Simulation summary

* triclinic Ta-Ag-Au compound Ta8Ag3Au (P1): PET-OMat-S (machine-learned potential) volume of the unit cell 217.9 Å³, number of formula units Z 1
* tetragonal ordered Hf0.75Zr0.25O2 (I-42m): PBEsol volume of the unit cell 260.8 Å³, number of atoms in the cell 24
* orthorhombic Si2GeO6 (C222): SevenNet-l3i5 (machine-learned potential) volume of the unit cell 267.8 Å³, number of formula units Z 2
* Eu2Zn2SiGe (P-6m2): PET-OMat-S (machine-learned potential) volume of the unit cell 135.8 Å³, number of formula units Z 1
* tetragonal In4PAs2Sb (P-42m): GFN1-xTB (tight binding) volume of the unit cell 233.2 Å³, number of formula units Z 1
* Pd3PtTe6 (R3m): PBEsol volume of the unit cell (hexagonal axes, 30 atoms) 693.9 Å³
* triclinic CuAgAl2C2O2Cl8 (P1): r2SCAN+D3(BJ) volume of the unit cell (Z = 1) 378.4 Å³, volume per atom 23.65 Å³
* orthorhombic Ba3Ca3GaBi2F (Amm2): r2SCAN+rVV10 volume of the unit cell 679.0 Å³, number of atoms in the cell 20
* Zr3Se2Te4 (P-3m1): LDA volume of the unit cell 241.3 Å³, number of atoms in the cell 9
* Hf4ZnC2P (P-6m2): optB86b-vdW volume of the unit cell (Z = 1) 125.2 Å³
* rhombohedral Ag-Zn compound AgZn (R-3m): vdW-DF-cx volume of the unit cell (hexagonal axes) 93.66 Å³, number of atoms in the cell 6
* Cr(SeO3)F (P-1): r2SCAN+U volume of the unit cell (12 atoms) 147.1 Å³, volume per atom 12.26 Å³